DFT results

[r2SCAN+rVV10 with HSE06 band edges] InTaO4(010) [P2/c]/MgNb2O6(010) [Pbcn] interface: valence offset (film less substrate) = 0.0154 eV, conduction offset (film less substrate) = 0.192 eV
[optB88-vdW] W2TiMoSe8 (Pmm2), neutral W interstitial, 24-atom cell, from the pure elements (remark: doubtful: it includes the strain energy of another functional's geometry): formation energy = 2.59 eV